Simulation summary

formula & symmetry & functional & remark & result \\
\hline
In$_{4}$ZnY$_{5}$ & P4/mmm, #123 & DFT (r2SCAN) & - & unit-cell volume (Z = 1) 256.7 Å³; volume per atom 25.67 Å³ \\
HfZrWN3 & P3m1 & MACE-MPA-0 (machine-learned potential) & - & unit-cell volume 68.87 Å³; number of formula units Z 1 \\
Cu$_{3}$AgPd$_{2}$ & P4/mmm, #123 & MACE-MPA-0 (machine-learned potential) & - & unit-cell volume (Z = 1) 85.13 Å³ \\
Pt$_{2}$SnZrSe$_{8}$ & P2/m, #10 & r2SCAN+rVV10 & - & unit-cell volume 286.0 Å³; number of atoms in the cell 12 \\
K4Na2PAs & P-6m2 & hybrid DFT (HSE06) & - & unit-cell volume (8 atoms) 252.6 Å³ \\
TiZrPb$_{2}$O$_{6}$ & R3m, #160 & DFT (r2SCAN) & - & unit-cell volume (hexagonal axes) 406.0 Å³; number of atoms in the cell 30; volume per atom 13.53 Å³ \\
MgCa$_{2}$S$_{3}$ & P-3m1, #164 & DFT (LDA) & - & unit-cell volume 120.4 Å³; number of atoms in the cell 6 \\
rutile SnO$_{2}$ & P4$_{2}$/mnm, #136 & HISS & - & unit-cell volume (6 atoms) 70.58 Å³; volume per atom 11.76 Å³ \\
Sn$_{2}$CoI$_{6}$ & C2/m, #12 & rVV10 & - & unit-cell volume 690.6 Å³; number of atoms in the cell 18 \\
V$_{3}$C$_{2}$F & P-4m2, #115 & PET-OMat-S (machine-learned potential) & - & unit-cell volume 65.83 Å³; number of formula units Z 1 \\
Ti$_{2}$CO$_{2}$ & I4/mmm, #139 & rVV10 & - & unit-cell volume 128.6 Å³; number of formula units Z 2 \\
InAgCa$_{4}$N$_{2}$ & Amm2, #38 & DFT (r2SCAN) & - & unit-cell volume (16 atoms) 341.4 Å³ \\
TaRbF$_{3}$ & Pm-3m, #221 & DFT (PBE) & doubtful: a missing or small moment may come from starting with too little spin, or none & unit-cell volume (Z = 1) 83.10 Å³ \\
Ir$_{4}$Tm$_{5}$Ge$_{10}$ & P4/mbm, #127 & DFT (r2SCAN) & - & unit-cell volume (Z = 2) 708.3 Å³; volume per atom 18.64 Å³ \\
CrTlI$_{3}$ & C2/c, #15 & DFT (r2SCAN) & - & unit-cell volume 779.8 Å³; number of atoms in the cell 20 \\
BaSrZr2O6 & Amm2 & SevenNet-0+D3(BJ) (machine-learned potential) & - & unit-cell volume 297.4 Å³; number of formula units Z 2 \\